Computed values

When BrIPb [Pnma] is calculated with r²SCAN+rVV10, the C44 is 19.3 GPa, the C55 is 10.4 GPa and the C66 is 9.0 GPa.
We ran r2SCAN on B4Dy4F2O11 [C2/c] and found that its C11 is 295 GPa, its C12 is 99.7 GPa, its C13 is 92.4 GPa, its C22 is 277 GPa, its C23 is 119 GPa and its C33 is 258 GPa.
We ran r2SCAN on Bi2CaO6Sc [R3] and found that its C15 is -0.6 GPa.
When AuGa2Ti [P4/mmm] is calculated with r2SCAN, the C11 is 187 GPa, the C12 is 114 GPa, the C13 is 96.1 GPa, the C33 is 197 GPa, the C44 is 53.6 GPa and the C66 is 64.3 GPa.
We ran r²SCAN+rVV10 on KP [P2_12_12_1] and found that its C44 is 8.7 GPa, its C55 is 19.2 GPa and its C66 is 6.2 GPa.
We ran r2SCAN on Bi4Ti3Y [Fmmm] and found that its C11 is 155 GPa, its C12 is 39.1 GPa, its C13 is 37.6 GPa, its C22 is 138 GPa, its C23 is 49.2 GPa and its C33 is 146 GPa.
When Ca2Pt3Y [Cmmm] is calculated with r2SCAN, the C11 is 138 GPa, the C12 is 60.5 GPa, the C13 is 60.7 GPa, the C22 is 133 GPa, the C23 is 60.2 GPa and the C33 is 130 GPa.
When C14H8N2O4 [Pc] is calculated with r²SCAN+rVV10, the C46 is -0.9 GPa.
We ran r2SCAN on Sc4Mg5Ag2 [P2/m] (remark: elastically unstable) and found that its C11 is 94.5 GPa, its C12 is 20.0 GPa, its C13 is 42.2 GPa, its C22 is 62.0 GPa, its C23 is 44.9 GPa and its C33 is 101 GPa.
We ran r2SCAN on MgZr4Pd5 [P4/mmm] and found that its C11 is 123 GPa, its C12 is 120 GPa, its C13 is 123 GPa, its C33 is 168 GPa, its C44 is 35.2 GPa and its C66 is 43.8 GPa.
We ran r2SCAN on Hf2NiP [P2_1/m] and found that its C46 is 9.2 GPa.
When Ba2PtSi [R3m] is calculated with r²SCAN+rVV10, the C11 is 51.2 GPa, the C12 is 20.7 GPa, the C13 is 2.7 GPa, the C33 is 29.1 GPa, the C44 is 1.2 GPa and the C14 is 0.7 GPa.
We ran r2SCAN on Ir4MgNb3 [P4/mmm] and found that its C11 is 321 GPa, its C12 is 161 GPa, its C13 is 174 GPa, its C33 is 310 GPa, its C44 is 119 GPa and its C66 is 71.0 GPa.
We ran r2SCAN on Ti6FeCo [I4/mmm] and found that its C11 is 186 GPa, its C12 is 102 GPa, its C13 is 86.4 GPa, its C44 is 74.2 GPa and its C66 is 85.0 GPa.
When Ag2O3 [Fdd2] is calculated with r2SCAN, the C44 is 53.9 GPa, the C55 is 26.0 GPa and the C66 is 58.1 GPa.
When Ni2Zn [C2/m] is calculated with r2SCAN, the C11 is 294 GPa, the C12 is 159 GPa, the C13 is 103 GPa, the C22 is 251 GPa, the C23 is 145 GPa and the C33 is 297 GPa.